First-principles data

Calculations on CaNi2O4 (P2/c) with r2SCAN+U yield a shortest Ni–O distance of 1.87 Å and a shortest Ca–O distance of 2.29 Å.
With r2SCAN, we obtain for LaAgAl (C2/m) a C11 of 95.2 GPa, a C12 of 43.6 GPa, a C13 of 36.1 GPa, a C22 of 124 GPa, a C23 of 38.0 GPa and a C33 of 106 GPa.
With HSE06, we obtain for O on N's site in Hf2N2Se (P63/mmc) a (0/+) level relative to the valence band maximum of 1.46 eV and a (0/+) level's depth below the conduction band minimum of 0.01 eV.
Calculations on chlorine on the oxygen site in Y3ScO6 (R-3) (Wyckoff position 18f (0.03, 0.21, 0.4), at the chemical potential limit most favorable to the defect) with r2SCAN with HSE06 band edges yield a defect formation energy at the valence band maximum (q = +1) of -3.27 eV, a defect formation energy at the valence band maximum (q = 0) of 1.75 eV and a defect formation energy at the valence band maximum (q = -1) of 7.70 eV.